## Cd2NiO3 in P-3m1, spins up-up-down-down
DFT-LDA results
largest spin moment on one atom: 1.431 μB
energy relative to the parallel start: 24.34 meV per Ni atom

## ScZrCo in Cm
DFT (r2SCAN) results
nearest neighbours (Zr–Co): 2.59 Å
nearest neighbours (Sc–Co): 2.60 Å

## KAlTe2 in C2, on the lattice of KAlSe2
DFT (PBEsol) results
lowest optical phonon at the zone centre (negative if imaginary): 29.20 cm⁻¹
mean electronic relative permittivity: 5.481
long-wavelength refractive index (mean over directions): 2.341

## Rb2AgAs3Se6 in P2_1/c, substitutional Pr on the Ag site
r2SCAN+rVV10 with HSE06 band edges results
remark: further charges may be stable
emission width at 300 K (electron capture at charge +2): 0.41 eV

## chalcopyrite InAlAs2 in I-42d, p-type transport
HSE06 + spin-orbit coupling results
Seebeck coefficient at 900 K (doping 1e+18 per cm³): 654 μV/K
Seebeck coefficient at 900 K (doping 1e+19 per cm³): 456 μV/K
Seebeck coefficient at 900 K (doping 1e+20 per cm³): 267 μV/K
Seebeck coefficient at 900 K (doping 1e+21 per cm³): 120 μV/K

## half-Heusler ZrPtSn
DFT (r2SCAN) results
remark: signs depend on the cell's orientation
Pockels coefficient (r41): 0.17 pm/V

## P4/mmm FePt(001) on P21/c Ca3WO6(010)
r2SCAN+rVV10 results
shortest distance across: 1.89 Å
interface dipole: 0.85 eV

## Mg3BeS4 in R-3m
DFT (r2SCAN) results
lowest optical phonon at the zone centre (negative if imaginary): -227.0 cm⁻¹
mean electronic relative permittivity: 5.484
long-wavelength refractive index (mean over directions): 2.342
birefringence (extraordinary less ordinary index): -0.024